potassium chromate(VI) in Pnma by r²SCAN => cohesive energy per atom 4.50 eV/atom
indium(III) chloride in C2/m, r2SCAN+rVV10 optimized structure by AFQMC => cohesive energy per atom 3.05 eV/atom [experimental value: cohesive energy 2.92 eV per atom (heats of formation)]